Calculated properties

| Compound | Symmetry | Method | Result |
|---|---|---|---|
| Eu2Ru5Ga9 | I4/mmm | PBE+U | unit cell volume 534.4 Å³; number of formula units Z 2 |
| ZrBr4 | P2/c | rev-vdW-DF2 | volume of the conventional unit cell 322.9 Å³; number of formula units Z 2 |